Simulation summary

Crystal & Space group & Theory & Perceptual lightness L* & Redness (a*) & CIELAB b* & CIELAB chroma C* \\
\hline
tetragonal Cu₆TiNbTe₈ & P-4m2 & r2SCAN+rVV10 & 71 & -5 & 9 & 10 \\
cubic TmNi₄Cd & F-43m & r2SCAN & 83 & 0.00 & 14 & 14 \\
tetragonal Ta₄Rh₅In & P4/mmm & r2SCAN & 80 & -3 & 2 & 4 \\
tetragonal RbCuBr₃ & I4/mmm & r2SCAN+U+rVV10 & 52 & -9 & 31 & 32 \\
tetragonal Pt₁₅AgZn₄ & P4/mmm & r2SCAN & 86 & -2 & 5 & 5 \\
triclinic Hg₂(H₂S)(SH) & P1 & r2SCAN+rVV10 & 53 & 3 & -4 & 5 \\
Ca3Pd2Zn3 & Cmcm & r2SCAN & 85 & -1 & 5 & 5 \\
hexagonal Y₂Cu₃Ga₆ & P-62m & r2SCAN & 77 & 1 & -1 & 1 \\
Nb3Pd2 & I4/mmm & r2SCAN & 82 & 2 & 5 & 5 \\
SrAgAu2Ga2 & P-3m1 & r2SCAN & 83 & -2 & 9 & 10 \\
orthorhombic LaPdSi₂ & Cmcm & r2SCAN & 76 & 1 & 4 & 4 \\
CsTa4S8 & R-3m & r2SCAN+rVV10 & 66 & 2 & 39 & 39 \\
orthorhombic Zr₃Sn & Pmmn & r2SCAN & 78 & -1 & 2 & 2 \\
hexagonal ZrNbRh₆ & P6₃/mmc & r2SCAN & 81 & -1 & -3 & 3 \\
tetragonal Ba₂Au₄BiSb₃ & P-4m2 & r2SCAN+rVV10 & 76 & 0.00 & 1 & 1 \\
monoclinic Na₅Mg₂Tl₄ & P2/m & r2SCAN & 84 & 10 & 1 & 10 \\
tetragonal Mg₃Pd₁₂In & P4/mmm & r2SCAN & 81 & 1 & -3 & 3 \\
Y3Au3Al8 & C2/m & r2SCAN & 80 & -1 & 1 & 1 \\
cubic Sc₂RhPd & Fm-3m & r2SCAN & 73 & 4 & 22 & 22 \\
orthorhombic CrMn₂B₆ & Immm & r2SCAN & 76 & 0.00 & 2 & 2 \\
orthorhombic Ba₂In₃Sn & Pmm2 & r2SCAN & 72 & 10 & -2 & 10 \\
tetragonal CaY₅Al₄ & P4/mmm & r2SCAN & 81 & 0.00 & 2 & 2 \\
hexagonal GdNi₄B & P6/mmm & r2SCAN & 82 & -1 & 3 & 3 \\
monoclinic RhPt₃B₂ & Pm & r2SCAN & 76 & -1 & 6 & 6 \\
beta-YAl₃ & - & r2SCAN & 82 & 0.00 & -3 & 3 \\
tetragonal HfTaIr₆ & P4/mmm & r2SCAN & 77 & -1 & -6 & 6 \\
cubic Pu₂C₃ & I-43d & r2SCAN & 72 & 3 & 6 & 7 \\
Hf5NbRu4 & P4/mmm & r2SCAN & 77 & 1 & 5 & 5 \\
orthorhombic TaRh₂ & Pnma & r2SCAN & 77 & 1 & -1 & 1 \\
tetragonal Ti₈NiPd₃ & P4/mmm & r2SCAN & 82 & -1 & 4 & 4 \\
hexagonal Sc₆MoBi₂ & P-62m & r2SCAN & 73 & 6 & -1 & 6 \\
tetragonal MgNbCo₂ & P4/mmm & r2SCAN & 77 & 4 & 0.00 & 4 \\